Simulation summary

Calculations on YAgZnGa2 (space group I-4m2) with r2SCAN yield an Im ε_inter at ħω = 3 eV of 12 and an Im ε_inter at ħω = 5 eV of 7.6. Calculations on Ga₂FeMn (space group No. 123) with r2SCAN yield a K0 of 122 GPa. Calculations on KNaNpO3 (space group P21/m) with r2SCAN yield a hole effective mass along the b axis of 3.9 m₀. Calculations on Ga₃InPd₄Y₂ (space group No. 115) with r2SCAN yield an Im ε_inter at ħω = 3 eV of 8.3 and an Im ε_inter at ħω = 5 eV of 6.1.